First-principles data

Compound	Space group	Functional	Result
NaMoTl2F6	Fm-3m, cubic	HSE	unit cell volume 661.1 Å³; number of formula units Z 4
Rh3Zn	Pm-3m, cubic	r²SCAN	unit cell volume (4 atoms) 54.56 Å³
Na5PuO6	C2/m, monoclinic	r²SCAN	unit cell volume (Z = 2) 305.5 Å³; volume per atom 12.73 Å³
NaCaNi4In4	P-1, triclinic	GGA-PBEsol	unit cell volume (10 atoms) 195.1 Å³
Ce2Co3Si5	Ibam	r²SCAN	unit cell volume 605.6 Å³; number of atoms in the cell 40; volume per atom 15.14 Å³
GaCo6InN2	P4/mmm, tetragonal	PET-OMat-S (machine-learned potential)	unit cell volume (10 atoms) 109.3 Å³; volume per atom 10.93 Å³
InScAlN3	P3m1, trigonal	GGA-PBEsol	unit cell volume 64.25 Å³; number of formula units Z 1; volume per atom 10.71 Å³
BaMg5Ga2	Immm, orthorhombic	r2SCAN+SOC	unit cell volume (16 atoms) 400.6 Å³